{"compound": "Rb3W2O8", "space_group": "#2", "method": "r²SCAN", "mean surface energy of the equilibrium shape [J/m²]": 0.24, "share of the equilibrium shape on its main form of face [%]": 36, "flatness of the equilibrium shape": 1.48, "elongation of the equilibrium shape": 1.2, "sphericity of the equilibrium shape": 0.81, "formation energy of a 5 nm particle [eV per atom]": -2.183}
{"compound": "Sc33As8S32", "space_group": "#12", "method": "r²SCAN+rVV10", "mean surface energy of the equilibrium shape [J/m²]": 0.60, "share of the equilibrium shape on its main form of face [%]": 46, "flatness of the equilibrium shape": 2.43, "elongation of the equilibrium shape": 1.01, "sphericity of the equilibrium shape": 0.76, "formation energy of a 5 nm particle [eV per atom]": -1.926}
{"compound": "Ba4HfO6", "space_group": "#167", "method": "r²SCAN", "mean surface energy of the equilibrium shape [J/m²]": 0.74, "share of the equilibrium shape on its main form of face [%]": 41, "flatness of the equilibrium shape": 1, "elongation of the equilibrium shape": 1.36, "sphericity of the equilibrium shape": 0.94, "formation energy of a 5 nm particle [eV per atom]": -3.015}
{"compound": "Fe9Ni16Hg4Bi", "space_group": "#123", "method": "r²SCAN", "remark": "with most of the surface rearranged", "mean surface energy of the equilibrium shape [J/m²]": 1.07, "share of the equilibrium shape on its main form of face [%]": 61, "flatness of the equilibrium shape": 1, "elongation of the equilibrium shape": 1.37, "formation energy of a 5 nm particle [eV per atom]": 0.293}
{"compound": "Fe7Ni3", "space_group": "P4/mmm", "method": "r²SCAN", "mean surface energy of the equilibrium shape [J/m²]": 2.48, "share of the equilibrium shape on its main form of face [%]": 40, "flatness of the equilibrium shape": 1, "elongation of the equilibrium shape": 1.03, "sphericity of the equilibrium shape": 0.95, "formation energy of a 5 nm particle [eV per atom]": 0.183}
{"compound": "KLiSn2", "space_group": "I41/acd", "method": "r²SCAN+rVV10", "remark": "with most of the surface rearranged", "mean surface energy of the equilibrium shape [J/m²]": 0.31, "flatness of the equilibrium shape": 1.1, "elongation of the equilibrium shape": 1, "formation energy of a 5 nm particle [eV per atom]": -0.203}
{"compound": "BaGe", "space_group": "#63", "method": "r²SCAN", "mean surface energy of the equilibrium shape [J/m²]": 0.40, "share of the equilibrium shape on its main form of face [%]": 51, "flatness of the equilibrium shape": 1.42, "elongation of the equilibrium shape": 1.29, "sphericity of the equilibrium shape": 0.84, "formation energy of a 5 nm particle [eV per atom]": -0.600}
{"compound": "Sr3AlAs3", "space_group": "#64", "method": "GGA-PBEsol", "mean surface energy of the equilibrium shape [J/m²]": 0.52, "share of the equilibrium shape on its main form of face [%]": 36, "flatness of the equilibrium shape": 1.062, "elongation of the equilibrium shape": 1.3, "sphericity of the equilibrium shape": 0.85, "formation energy of a 5 nm particle [eV per atom]": -0.935}